{"compound": "Y5Ti3N8", "space_group": "R-3m", "method": "r2SCAN", "energy of formation [eV/atom]": -1.81}
{"compound": "Hg3HfTe2F6", "space_group": "P-3m1", "method": "r²SCAN+rVV10", "energy of formation [eV/atom]": -2.20}
{"compound": "ordered SnS0.25Se1.75", "space_group": "P3m1", "method": "BEEF-vdW", "energy of formation [eV/atom]": -0.34}
{"compound": "Rb2KBr3", "space_group": "P-3m1", "method": "PBEsol", "energy of formation [eV/atom]": -1.85}
{"compound": "TlGaTe2", "space_group": "I4/mcm", "method": "PBEsol", "energy of formation [eV/atom]": -0.33}
{"compound": "Li2ZnSi", "space_group": "F-43m", "method": "PBEsol", "energy of formation [eV/atom]": -0.29}
{"compound": "Ba8BiSb3At4", "space_group": "R-3m", "method": "r²SCAN+rVV10", "energy of formation [eV/atom]": -1.55}
{"compound": "GdNiIn2", "space_group": "Cmcm", "method": "PET-OMat-S (machine-learned potential)", "energy of formation [eV/atom]": -0.46}
{"compound": "Sr3PdCu3", "space_group": "C2/m", "method": "r2SCAN", "energy of formation [eV/atom]": -0.18}
{"compound": "ordered TlGaSe0.25S0.25Te1.5", "space_group": "Pm", "method": "r2SCAN", "remark": "doubtful: it includes the strain energy of another functional's geometry", "energy of formation [eV/atom]": -0.29}
{"compound": "ZrPt2S3Se3", "space_group": "P3m1", "method": "LDA", "remark": "doubtful: it includes the strain energy of another functional's geometry", "energy of formation [eV/atom]": -0.80}
{"compound": "HfGeO4", "space_group": "I41md", "method": "r2SCAN", "energy of formation [eV/atom]": -2.69}